formula; space group; theory; remark; total magnetic moment per formula unit [μB]
In2MoRbF6; Fm-3m; PBE0@PBE; another spin order may be lower; 3.0
Fe5Mn; P4/mmm; r2SCAN; -; 0.00